First-principles data

With HSE06, we obtain for monoclinic ordered FeI2.5Br0.5 [Cm] a magnetic moment per atom of 1.25 μB per atom.
With r²SCAN, we obtain for tetragonal V2WMn [P4/mmm] a magnetic moment per atom of 0.00 μB per atom.